Crystal	Symmetry	Method	Remark	Total magnetic moment per formula unit [μB]
Tb7MnI12	R-3	r2SCAN meta-GGA	4f moments left out	0.00
Ba2CuSbO6	P4/mmm	r2SCAN meta-GGA	-	0.00
cubic Li₄MnF₇	F4̄3m	GGA-PBEsol	another spin order may be lower	4.00
rhombohedral CsFe(CN)₃	R3m	GGA-PBEsol	-	0.00
Zr2Fe3Si	P63/mmc	GGA-PBEsol	the magnetic order is undecided	3.82
VFe2Pt2	C2/m	r2SCAN meta-GGA	doubtful	4.52
antiperovskite Sc₃SnC	-	GGA-PBE	-	0.00
trigonal Sr₈NiN	P3̄m1	r2SCAN meta-GGA	-	0.13
triclinic La₈RuAu₂C	P1̄	r2SCAN meta-GGA	-	1.33
MnCu2Zn6	C2/m	HSE12	not the ground state	4.13
triclinic CsPd₁₄AgBS₂	P1	GGA-PBEsol	-	0.00
orthorhombic LiTiVO₄	Cmcm	r2SCAN meta-GGA	-	0.00
CsCl-type MnPd	-	GGA-PBEsol	not the ground state	4.38
monoclinic La₂MgPdO₆	P2₁/c	r2SCAN meta-GGA	-	0.00
orthorhombic BaCuO₂	Cmcm	r2SCAN+U	-	0.00
orthorhombic VSnS₄	Cmmm	MS2	another spin order may be lower	1.07
Sr3Cu2O4F2	I4/mmm	r2SCAN meta-GGA	-	0.00
orthorhombic MgZnAl	Amm2	r2SCAN meta-GGA	-	0.00
trigonal K₂LiMnH₆	P3̄m1	r2SCAN+rVV10	-	2.0
Cs2WO2Cl4	Imm2	PBE0	-	0.00
trigonal CrTiHfN₃	P3m1	HSE03	not the ground state	2.13
orthorhombic TaW₂Mo₃P₂	I222	r2SCAN meta-GGA	-	0.00
MnPt2Se6	P-31m	r2SCAN meta-GGA	-	0.00
tetragonal YBiO	P4/nmm	r2SCAN meta-GGA	-	0.00
Sr8Bi4OF2	I4/mmm	r2SCAN meta-GGA	-	0.00
hexagonal Ti₃FeNi₁₂	P6̄m2	r2SCAN meta-GGA	-	5.48
SrNiAg	P21/m	r2SCAN meta-GGA	the magnetic order is undecided	0.56
orthorhombic PH₂Cl	Pnma	r2SCAN+rVV10	-	0.00
La2MgRhO6	P-1	r2SCAN meta-GGA	-	1.0
tetragonal Rh₂VO₆	P4₂/mnm	r2SCAN meta-GGA	the magnetic order is undecided	0.84
Na2CoPdO4	P2/m	r2SCAN+U	-	1.00
orthorhombic Y₂Se₃	Fddd	r2SCAN+rVV10	-	0.00